Calculated properties

InAl₂P₂Bi (space group Cm, monoclinic) was studied in PET-OMAD-S (machine-learned potential), where its lowest Γ-point phonon frequency excluding acoustic modes (imaginary reported as negative) equals 52.42 cm^-1, its linear CTE α_avg (300 K) equals 2.747 ×10⁻⁶ K⁻¹, its heat-capacity-weighted average of the mode Grüneisen parameters at 300 K equals 0.339, its heat capacity at constant pressure (300 K) equals 133.68 J/(mol K) and its entropy at 298.15 K equals 190.26 J/(mol K).